First-principles data

With r²SCAN, we obtain for BaZn₂AgGe (I4mm, tetragonal) a unit cell volume (Z = 2) of 222.7 Å³ and a volume per atom of 22.27 Å³. With MACE-MPA-0 (machine-learned potential), we obtain for NiZn2Al6 (P-62m) a unit cell volume (9 atoms) of 137.4 Å³. Calculations on Mn₂Pd₅Pt₂ (P1̄, triclinic) with r²SCAN yield a unit cell volume (Z = 1) of 134.2 Å³. Calculations on In₆As₃SbP₂ (P31m, trigonal) with SevenNet-l3i5 (machine-learned potential) yield a unit cell volume (12 atoms) of 354.1 Å³. Calculations on eta2-CuAl (C2/m) with r²SCAN yield a unit cell volume (Z = 10) of 273.8 Å³ and a volume per atom of 13.69 Å³. Calculations on In₃GaS₄ (I4̄2m, tetragonal) with GGA-PBEsol yield a unit cell volume of 371.7 Å³ and a number of formula units Z of 2. With LDA, we obtain for CaIn₂CdCl₆ (R3, rhombohedral) a unit cell volume (hexagonal axes, 30 atoms) of 789.5 Å³. Calculations on SrNbIr₂Al (I4̄m2, tetragonal) with LDA yield a unit cell volume of 192.6 Å³, a number of atoms in the cell of 10 and a volume per atom of 19.26 Å³. With r²SCAN+rVV10, we obtain for Sr8Bi5Br (I-4) a unit cell volume of 1024 Å³ and a number of formula units Z of 2. Calculations on A15 V₃Sb (Pm3̄n, cubic) with r²SCAN yield a unit cell volume (8 atoms) of 118.6 Å³ and a volume per atom of 14.83 Å³. Calculations on SnGeSi (Imm2, orthorhombic) with GGA-PBEsol yield a unit cell volume of 304.6 Å³ and a number of formula units Z of 4. With r²SCAN+D4, we obtain for vulcanite CuTe (Pmmn, orthorhombic) a unit cell volume (Z = 2) of 91.36 Å³ and a volume per atom of 22.84 Å³. Calculations on InGa₅As₆ (R3, rhombohedral) with MS-PBEl yield a unit cell volume (hexagonal axes, 36 atoms) of 867.7 Å³. With HSE06+D3, we obtain for C4H5BrClN3 (P-1) a unit cell volume of 344.1 Å³ and a number of formula units Z of 2. With rVV10, we obtain for Hf2ZrSe2Te4 (P3m1) a unit cell volume of 266.2 Å³ and a number of atoms in the cell of 9. With r²SCAN, we obtain for BaCo₄Pt₂ (P3̄, trigonal) a unit cell volume (Z = 4) of 491.1 Å³. Calculations on CuInCl4 (I-4) with vdW-DF3-opt2 yield a unit cell volume of 300.7 Å³, a number of atoms in the cell of 12 and a volume per atom of 25.06 Å³. Calculations on RbLi3BeO3 (P21) with r²SCAN yield a unit cell volume (16 atoms) of 173.0 Å³ and a volume per atom of 10.81 Å³. With r²SCAN+D3(BJ), we obtain for TaMo₂S₆ (Cm, monoclinic) a unit cell volume of 327.7 Å³, a number of atoms in the cell of 18 and a volume per atom of 18.21 Å³. Calculations on BiSbO4 (P-4m2) with GGA-PBEsol yield a unit cell volume (6 atoms) of 76.47 Å³ and a volume per atom of 12.74 Å³. With PET-OMat-S+D3(BJ) (machine-learned potential), we obtain for HgMnTe₂ (Cm, monoclinic) a unit cell volume of 259.6 Å³ and a number of atoms in the cell of 8. With r²SCAN, we obtain for SrAlTaO₅ (C2/c, monoclinic) a unit cell volume (32 atoms) of 425.0 Å³ and a volume per atom of 13.28 Å³. Calculations on Ag₆HgGa (P4/mmm, tetragonal) with r²SCAN+SOC yield a unit cell volume of 140.4 Å³ and a number of atoms in the cell of 8. Calculations on 2H-ZnSe with SevenNet-0 (machine-learned potential) yield a unit cell volume (Z = 2) of 94.80 Å³ and a volume per atom of 23.70 Å³.